tetragonal Ta₉VO₂₅ in I4̄, Cl_{O}, 8g site at (0.06, 0.43, 0.49) / HSE06 hybrid DFT / transition level above valence band (+1/0) 2.55 eV / transition level below conduction band (+1/0) 1.49 eV / transition level above valence band (0/-1) 4.00 eV / transition level below conduction band (0/-1) 0.05 eV
rhombohedral ZnPdF₆ in R3̄, V_{F} / DD-RSH-CAM / transition level above valence band (+1/0) 2.66 eV / transition level below conduction band (+1/0) 4.06 eV / transition level above valence band (0/-1) 6.66 eV / transition level below conduction band (0/-1) 0.05 eV
amorphous ZnSnO3, interstitial C, mean over sites / HSE06 hybrid DFT (remark: this method failed its lab check; a learned potential made the glass; only 2 of 6 sites gave a value) / transition level above valence band (+2/+1) 2.69 eV / transition level below conduction band (+2/+1) -0.11 eV / transition level above valence band (+1/0) 2.32 eV / transition level below conduction band (+1/0) 0.26 eV
a-InGaZnO₄, Ta_{In}, avg. over sites / HSE06 hybrid DFT (remark: this method failed its lab check; a learned potential made the glass; often metastable; the carrier often lies away from the defect) / transition level above valence band (+2/0) 2.98 eV / transition level below conduction band (+2/0) -0.29 eV
SnGeS3 in P21/c, Sn on Ge's site / r2SCAN+rVV10 with HSE06 band edges (remark: further charges may be stable) / transition level above valence band (+1/0) 0.03 eV / transition level below conduction band (+1/0) 2.13 eV
monoclinic Cu₃Ga₃Te₄Se₂ in C2, Mg_{Cu}, on the 4c site with fractional coordinates (0.04, 0, 0.29) / HSE06 hybrid DFT / transition level above valence band (+1/0) 1.31 eV / transition level below conduction band (+1/0) 0.00 eV
monoclinic ordered AgGaTe₀.₅Se₁.₅ in C2, V_{Ga} / HSE06 hybrid DFT / transition level above valence band (+3/+2) 0.04 eV / transition level below conduction band (+3/+2) 1.33 eV / transition level above valence band (0/-1) 0.49 eV / transition level below conduction band (0/-1) 0.88 eV / transition level above valence band (-1/-2) 0.64 eV / transition level below conduction band (-1/-2) 0.73 eV
Ba3MgSb2O9 in P63/mmc, Ba vacancy, site 4f at 1/3 2/3 0.09 / HSE06 hybrid DFT / transition level above valence band (+2/-1) 0.47 eV / transition level below conduction band (+2/-1) 4.35 eV / transition level above valence band (-1/-2) 0.66 eV / transition level below conduction band (-1/-2) 4.16 eV